r2SCAN gives PtNa<sub>3</sub>O<sub>4</sub> (P2/c) a net magnetic moment of 0.0 μB per atom. r2SCAN predicts that Cr8GaGe3C4 (Pmm2) has a net magnetic moment of 0.1 μB per atom. vdW-DF3-opt2 predicts that Rh<sub>3</sub>Ce (Pm-3m) has a net magnetic moment of 0.0 μB per atom. r2SCAN predicts that DyPtSi (Pnma) (remark: 4f moments left out) has a net magnetic moment of 0.0 μB per atom.